DFT results

## orthorhombic CuSrO2
spin-polarised G₀W₀@HSE06 (with r²SCAN+U's spin-orbit coupling added) results
exchange splitting of the conduction band minimum from G0W0 on top of HSE06 including spin-orbit coupling: 0.00 eV
SOC-corrected G₀W₀ bandgap (HSE06 starting point): 4.42 eV
offset of the lowest unoccupied d level above the conduction band edge from HSE06-based G₀W₀ including spin-orbit coupling: 0.00 eV

## MoYO3 (Pnma)
spin-polarised G₀W₀@HSE06 (with r²SCAN+U's spin-orbit coupling added) results
exchange splitting of the conduction band minimum from G0W0 on top of HSE06 including spin-orbit coupling: 0.00 eV
SOC-corrected G₀W₀ bandgap (HSE06 starting point): 3.19 eV
offset of the lowest unoccupied d level above the conduction band edge from HSE06-based G₀W₀ including spin-orbit coupling: 0.00 eV